Computed values

PtSe (space group P42/mmc, #131) by r2SCAN => VB1–VB2 splitting 0.00 eV
Rh5Mo3 (space group Cmmm, #65) by r2SCAN => interband contribution to ε_2 at 0.5 eV 142, interband contribution to ε_2 at 0.75 eV 98, interband contribution to ε_2 at 1 eV 93, interband contribution to ε_2 at 1.25 eV 78, interband contribution to ε_2 at 1.5 eV 55, interband contribution to ε_2 at 2 eV 43
Ga3Pt2Ca2Ge (space group Cm, #8) by r2SCAN => bulk modulus B 77 GPa
Ga3Pt4TaY2 (space group P-4m2, #115) by r2SCAN => Y 4d PDOS per atom integrated over occupied states 1.9, mean energy of the filled yttrium 4d states measured from the Fermi level -2.61 eV, Ta 5d PDOS per atom integrated over occupied states 3.9, mean energy of the filled tantalum 5d states measured from the Fermi level -2.81 eV, Pt 5d PDOS per atom integrated over occupied states 8.9, mean energy of the filled platinum 5d states measured from the Fermi level -4.06 eV
PdBa4As (space group P2/m, #10) by r2SCAN+rVV10 => volume per atom 48.9 Å^3/atom
Hf2Ba3O7 (space group I4/mmm, #139), T/K = 600 by r2SCAN => frequency below which phonons contribute 50% of κ_L in 100 nm grains 87 cm-1, frequency below which phonons contribute 90% of κ_L in 100 nm grains 332 cm-1
fergusonite NbLaO4 (space group C2/c, #15), Zr-for-La substitution (Zr_La), optimal growth conditions for forming the defect by r2SCAN with HSE06 band edges (remark: further charges may be stable) => defect formation energy of the +1 charge state for E_F at the valence band edge -2.93 eV, defect formation energy of the 0 charge state for E_F at the valence band edge 1.38 eV
monoclinic HfO2(10-1)/hexagonal BN(0001) by r2SCAN+rVV10 with HSE06 band edges => VBO (HfO2 relative to BN) -1.07 eV, CBO (HfO2 relative to BN) -0.918 eV
MnLa2Sb4 (space group P-4m2, #115) by r2SCAN + SOC => magnetocrystalline anisotropy constant -0.56 MJ/m³, magnetic anisotropy energy (MAE) -0.71 meV per magnetic atom, total spin magnetisation (μ₀M_spin) 0.27 T
Al2Ba3P4 (space group C2/c, #15), T/K = 300 by r2SCAN+rVV10 => κ_L 2.1 W/m·K, lattice thermal conductivity without isotope scattering 2.1 W/m·K, phonon thermal conductivity for a grain size of 100 nm 1.3 W/m·K, lattice thermal diffusivity 1.5 mm²/s, heat capacity at constant volume (C_v) 1.37 MJ/(m³ K), heat-capacity-weighted anharmonic linewidth-to-frequency ratio in percent 1.8
Ta2ZrC3 (space group P-3m1, #164) by revTPSS => calculated density 11.70 g/cm3, DOS at E_F 0.28 per eV per atom
Fm-3m Rb2S(110) on Cmc21 Rb2S3(100) by r2SCAN+rVV10 => work of separation W_sep 0.255 J m⁻², shortest film–substrate distance 3.27 Å, interface dipole barrier -1.05 eV